DFT results

DFT (r2SCAN) gives TiAl [#51] a real part ε_1 of the complex permittivity for 633 nm light of 4.9 and an imaginary part of the relative permittivity at 633 nm of 21.

DFT (r2SCAN) gives Hf3Rh5 [#65] a real part ε_1 of the complex permittivity for 633 nm light of 2.9 and an imaginary part of the relative permittivity at 633 nm of 23.

DFT (r2SCAN) gives Sc2Fe3Sn [#194] a real part ε_1 of the complex permittivity for 633 nm light of -2.5 and an imaginary part of the relative permittivity at 633 nm of 19.

DFT (r2SCAN) gives Mg2RuGe2 [#12] a real part ε_1 of the complex permittivity for 633 nm light of 2.1 and an imaginary part of the relative permittivity at 633 nm of 16.

DFT (r2SCAN) gives TcBe22 [#227] a real part ε_1 of the complex permittivity for 633 nm light of 3.0 and an imaginary part of the relative permittivity at 633 nm of 22.

DFT (r2SCAN) gives Ca2CuN [#63] a real part ε_1 of the complex permittivity for 633 nm light of 1.3 and an imaginary part of the relative permittivity at 633 nm of 10.

DFT (r2SCAN) predicts that Y5Pt2As [#140] has a real part ε_1 of the complex permittivity for 633 nm light of -2.1 and an imaginary part of the relative permittivity at 633 nm of 13.

DFT (r2SCAN) predicts that TiVZn2 [#123] has a real part ε_1 of the complex permittivity for 633 nm light of 1.9 and an imaginary part of the relative permittivity at 633 nm of 21.

DFT (r2SCAN) gives Nd3AlC [#221] a real part ε_1 of the complex permittivity for 633 nm light of 9.0 and an imaginary part of the relative permittivity at 633 nm of 20.

DFT (r2SCAN) gives TaVMo2 [P4/mmm] a real part ε_1 of the complex permittivity for 633 nm light of 0.23 and an imaginary part of the relative permittivity at 633 nm of 22.

DFT (r2SCAN) predicts that CaZn3 [#63] has a real part ε_1 of the complex permittivity for 633 nm light of -7.0 and an imaginary part of the relative permittivity at 633 nm of 20.

DFT (r2SCAN) gives Sc2Ag [Cmcm] a real part ε_1 of the complex permittivity for 633 nm light of -2.4 and an imaginary part of the relative permittivity at 633 nm of 14.

DFT (r2SCAN) gives MnIrZn2 [#139] a real part ε_1 of the complex permittivity for 633 nm light of 6.3 and an imaginary part of the relative permittivity at 633 nm of 18.

DFT (r2SCAN) predicts that LaGa2Al [Ama2] has a real part ε_1 of the complex permittivity for 633 nm light of -11 and an imaginary part of the relative permittivity at 633 nm of 29.

DFT (r2SCAN) predicts that Nb4Ru5Ir [#2] has a real part ε_1 of the complex permittivity for 633 nm light of 8.5 and an imaginary part of the relative permittivity at 633 nm of 40.

DFT (r2SCAN) gives cubic SrSi2 a real part ε_1 of the complex permittivity for 633 nm light of 18 and an imaginary part of the relative permittivity at 633 nm of 23.

DFT (r2SCAN) predicts that TiVMoMn [#216] has a real part ε_1 of the complex permittivity for 633 nm light of 4.0 and an imaginary part of the relative permittivity at 633 nm of 25.

DFT (r2SCAN) predicts that Y4Rh5In [P4/mmm] has a real part ε_1 of the complex permittivity for 633 nm light of -3.4 and an imaginary part of the relative permittivity at 633 nm of 12.

DFT (r2SCAN) predicts that Sr6PdPt2 [#162] has a real part ε_1 of the complex permittivity for 633 nm light of -6.3 and an imaginary part of the relative permittivity at 633 nm of 8.8.

DFT (r2SCAN) gives Tb3Ni7B2 [#194] a real part ε_1 of the complex permittivity for 633 nm light of -4.3 and an imaginary part of the relative permittivity at 633 nm of 22.

DFT (r2SCAN) gives Cu2PtGa [P4/mmm] a real part ε_1 of the complex permittivity for 633 nm light of -7.0 and an imaginary part of the relative permittivity at 633 nm of 14.

DFT (r2SCAN) gives Sc4Ir2Al [#166] a real part ε_1 of the complex permittivity for 633 nm light of 4.8 and an imaginary part of the relative permittivity at 633 nm of 13.

DFT (r2SCAN) gives ScZr3Sn2C2 [P3m1] a real part ε_1 of the complex permittivity for 633 nm light of 3.9 and an imaginary part of the relative permittivity at 633 nm of 18.

DFT (r2SCAN) predicts that LaNi2GeP [I4mm] has a real part ε_1 of the complex permittivity for 633 nm light of 1.2 and an imaginary part of the relative permittivity at 633 nm of 15.

DFT (r2SCAN) predicts that BaZrIr [#129] has a real part ε_1 of the complex permittivity for 633 nm light of 4.4 and an imaginary part of the relative permittivity at 633 nm of 9.1.

DFT (r2SCAN) gives YMg2Rh3 [P-3m1] a real part ε_1 of the complex permittivity for 633 nm light of -4.1 and an imaginary part of the relative permittivity at 633 nm of 17.

DFT (r2SCAN) gives Sr3LaPd8 [#160] a real part ε_1 of the complex permittivity for 633 nm light of -3.9 and an imaginary part of the relative permittivity at 633 nm of 25.

DFT (r2SCAN) predicts that SrZn4 [#139] has a real part ε_1 of the complex permittivity for 633 nm light of -13 and an imaginary part of the relative permittivity at 633 nm of 14.

DFT (r2SCAN) predicts that Ba3Al2Si3 [#63] has a real part ε_1 of the complex permittivity for 633 nm light of 12 and an imaginary part of the relative permittivity at 633 nm of 17.

r2SCAN+rVV10 gives Y4Bi2AsP [#10] a real part ε_1 of the complex permittivity for 633 nm light of 7.0 and an imaginary part of the relative permittivity at 633 nm of 9.4.

DFT (r2SCAN) predicts that AgAu2Sn8 [#12] has a real part ε_1 of the complex permittivity for 633 nm light of -27 and an imaginary part of the relative permittivity at 633 nm of 29.

DFT (r2SCAN) predicts that CaCuGa5 [#123] has a real part ε_1 of the complex permittivity for 633 nm light of -21 and an imaginary part of the relative permittivity at 633 nm of 32.